Simulation summary

Formula, Space group, Theory, Result
LiCa2LaTe4, P2/m, r2SCAN+rVV10, conventional cell volume 255.8 Å³; number of atoms in the cell 8; volume per atom 31.97 Å³
AuMg₅, "P6̄2m, hexagonal", r²SCAN, conventional cell volume (6 atoms) 119.1 Å³